Simulation summary

PET-OMat-S (machine-learned potential) predicts that hexagonal WC (under 5 GPa) has a frequency of the lowest Γ-point optical mode (negative values denote imaginary frequencies) of 582.9 cm⁻¹. GGA-PBEsol gives antifluorite Li<sub>2</sub>Te (space group No. 225) (under 3 GPa) a frequency of the lowest Γ-point optical mode (negative values denote imaginary frequencies) of 302.1 cm⁻¹, a mean κ<sub>lat</sub> (T = 300 K) of 13.30 W m⁻¹ K⁻¹ and a directionally averaged lattice thermal conductivity at 300 K without isotope scattering of 14.69 W m⁻¹ K⁻¹. GGA-PBEsol gives vacancy-ordered double perovskite Cs<sub>2</sub>TeBr<sub>6</sub> a frequency of the lowest Γ-point optical mode (negative values denote imaginary frequencies) of 28.63 cm⁻¹. GGA-PBEsol gives β-cristobalite SiO<sub>2</sub> (space group No. 122) (uniaxial strain ∥ [001]: +2%) a frequency of the lowest Γ-point optical mode (negative values denote imaginary frequencies) of 127.6 cm⁻¹. PET-OMat-S+D3(BJ) (machine-learned potential) predicts that 2H-SiC has a frequency of the lowest Γ-point optical mode (negative values denote imaginary frequencies) of 258.9 cm⁻¹, a mean κ<sub>lat</sub> (T = 300 K) of 523.5 W m⁻¹ K⁻¹, a lattice contribution to the thermal conductivity normal to the c axis at 300 K of 564.5 W m⁻¹ K⁻¹, a lattice contribution to the c-axis thermal conductivity at 300 K of 441.4 W m⁻¹ K⁻¹ and a directionally averaged lattice thermal conductivity at 300 K without isotope scattering of 591.5 W m⁻¹ K⁻¹. In the lab, SiC (4H, P63mc) shows a thermal conductivity of 345 W/(m K) (single crystal, along c, 300 K, semi-insulating). In the lab, SiC (phase not stated) shows a thermal conductivity of 4.9 W/(cm K) (300 K). In the lab, SiC (α, P63mc) shows a thermal conductivity of 490 W/(m K) (in the basal plane). GGA-PBEsol predicts that Ca<sub>2</sub>AsI (space group No. 166) has a frequency of the lowest Γ-point optical mode (negative values denote imaginary frequencies) of 62.11 cm⁻¹, a ⟨ε<sub>∞</sub>⟩ of 6.572, a mean κ<sub>lat</sub> (T = 300 K) of 1.932 W m⁻¹ K⁻¹, a lattice contribution to the thermal conductivity normal to the c axis at 300 K of 2.242 W m⁻¹ K⁻¹, a lattice contribution to the c-axis thermal conductivity at 300 K of 1.313 W m⁻¹ K⁻¹ and a directionally averaged lattice thermal conductivity at 300 K without isotope scattering of 1.939 W m⁻¹ K⁻¹. PET-OMAD-S (machine-learned potential) predicts that Cu3Au-type HfIr<sub>3</sub> (+2.4% equibiaxial strain in (001), other strain components zero) has a frequency of the lowest Γ-point optical mode (negative values denote imaginary frequencies) of 114.1 cm⁻¹. PET-OMAD-S (machine-learned potential) gives RuCuNb<sub>2</sub> (space group No. 123) a frequency of the lowest Γ-point optical mode (negative values denote imaginary frequencies) of 130.0 cm⁻¹. SevenNet-0 (machine-learned potential) predicts that AlGa2N2P (space group I-4m2) has a frequency of the lowest Γ-point optical mode (negative values denote imaginary frequencies) of 103.4 cm⁻¹. PET-OMat-S (machine-learned potential) gives TiNb<sub>2</sub>C (space group No. 194) a frequency of the lowest Γ-point optical mode (negative values denote imaginary frequencies) of 32.47 cm⁻¹. EAM (force field) gives TaMo<sub>2</sub> (space group No. 164) a frequency of the lowest Γ-point optical mode (negative values denote imaginary frequencies) of 124.5 cm⁻¹. PET-MAD-S 1.6+D3(BJ) (machine-learned potential) predicts that In<sub>2</sub>GaAl<sub>3</sub>N<sub>6</sub> (space group No. 8) has a frequency of the lowest Γ-point optical mode (negative values denote imaginary frequencies) of 94.93 cm⁻¹. PET-OMat-S (machine-learned potential) gives YMgGe (space group No. 194) a frequency of the lowest Γ-point optical mode (negative values denote imaginary frequencies) of 55.29 cm⁻¹. GGA-PBE predicts that RuAl2 (space group I4/mmm) has a frequency of the lowest Γ-point optical mode (negative values denote imaginary frequencies) of 252.8 cm⁻¹. AM05 gives SrBr<sub>2</sub> (space group No. 136) (using the CaBr<sub>2</sub> cell parameters) a frequency of the lowest Γ-point optical mode (negative values denote imaginary frequencies) of -42.22 cm⁻¹. GGA-PBEsol predicts that WTiC<sub>2</sub> (space group No. 25) has a frequency of the lowest Γ-point optical mode (negative values denote imaginary frequencies) of 153.6 cm⁻¹. GGA-PBEsol gives GaAlSb<sub>2</sub> (space group No. 166) a frequency of the lowest Γ-point optical mode (negative values denote imaginary frequencies) of 80.89 cm⁻¹. MACE-MPA-0 (machine-learned potential) gives TiLi<sub>2</sub>Al (space group No. 225) a frequency of the lowest Γ-point optical mode (negative values denote imaginary frequencies) of 199.1 cm⁻¹. GGA-PBEsol predicts that NiAs-type ScTe (uniaxial strain ∥ [0001]: +2.4%) has a frequency of the lowest Γ-point optical mode (negative values denote imaginary frequencies) of 116.6 cm⁻¹, an ab-plane electron-phonon resistivity at 300 K of 55.23 μΩ·cm, a phonon-limited electrical resistivity ρ<sub>c</sub> at 300 K of 40.63 μΩ·cm, an EPC constant λ of 0.400 and an electron mean free path at 300 K of 3.712 nm. GFN1-xTB (tight binding) gives beta-tin Ge a frequency of the lowest Γ-point optical mode (negative values denote imaginary frequencies) of 75.02 cm⁻¹. PET-MAD-S 1.6 (machine-learned potential) predicts that WSiC<sub>2</sub> (space group No. 156) has a frequency of the lowest Γ-point optical mode (negative values denote imaginary frequencies) of 54.05 cm⁻¹. MS2 predicts that MgZnSe2 (space group P3m1) has a frequency of the lowest Γ-point optical mode (negative values denote imaginary frequencies) of 53.85 cm⁻¹. PET-MAD-S 1.6 (machine-learned potential) predicts that AlB2N2P (space group I-4m2) has a frequency of the lowest Γ-point optical mode (negative values denote imaginary frequencies) of 290.1 cm⁻¹. GGA-PBEsol gives cubic BaF<sub>2</sub> (space group No. 225) (-2% biaxial strain parallel to (111)) a frequency of the lowest Γ-point optical mode (negative values denote imaginary frequencies) of 182.6 cm⁻¹, a mean κ<sub>lat</sub> (T = 300 K) of 8.218 W m⁻¹ K⁻¹, a lattice contribution to the thermal conductivity normal to the c axis at 300 K of 8.505 W m⁻¹ K⁻¹, a lattice contribution to the c-axis thermal conductivity at 300 K of 7.644 W m⁻¹ K⁻¹ and a directionally averaged lattice thermal conductivity at 300 K without isotope scattering of 8.243 W m⁻¹ K⁻¹. Measurements on unstrained BaF2 (Fm-3m) find a thermal conductivity of 11.3 W/(m K) (single crystal, 303 K) and a thermal conductivity of 0.109 W/(cm K) (single crystal, 305 K). Measurements on unstrained BaF2 (fluorite, Fm-3m) find a thermal conductivity of 0.12 W/(cm K) (single crystal, 273 K).